First-principles data

La3BiTe3 (R-3, No. 148) was studied in r²SCAN + spin-orbit coupling (remark: The undoped crystal's own electrons and holes change the coefficient by 10 μV/K or more up to 10¹⁹ per cm³ at 600 K and up to 10²⁰ at 900 K, and the second set's often at heavier doping and lower temperature too. Those values, of which some even have their sign reversed, hang on the gap, and on giving electrons and holes the same relaxation time. r2SCAN usually makes a gap too narrow. HSE06 gives these bands a gap of 0.49 eV), where its undoped electrical conductivity over relaxation time at 300 K equals 0.0015 ×10¹⁸ per Ω m s, its undoped electrical conductivity over relaxation time at 600 K equals 0.15 ×10¹⁸ per Ω m s and its undoped electrical conductivity over relaxation time at 900 K equals 0.81 ×10¹⁸ per Ω m s.